When cubic intermetallic NbMo in Pm-3m is calculated with optB88-vdW, the average volume per atom is 16.8 Å^3/atom.
We ran GGA-PBEsol on orthorhombic intermetallic MoPt2 in Immm and found that its speed of sound (shear waves, polycrystal) is 2.938 km/s and its θD from elastic constants is 396.6 K.
When rock-salt MnN in Fm-3m (double counting: following, kelvin: 600) is calculated with PBEsol+DMFT at 600 K, paramagnetic, the DMFT-calculated electronic gap of the paramagnet is 0.0 eV, the largest dynamically screened local magnetic moment along a single axis in the paramagnetic phase (DMFT) is 3.7 μB and the largest equal-time local moment ⟨m_z²⟩^(1/2) from dynamical mean-field theory (DMFT) is 3.89 μB.
We ran r2SCAN+rVV10 on tetragonal Br2O in I41/amd and found that its ρ is 4.18 g cm⁻³, its energy relative to the most stable decomposition products is 286 meV/atom and its E_coh is 1.67 eV/atom.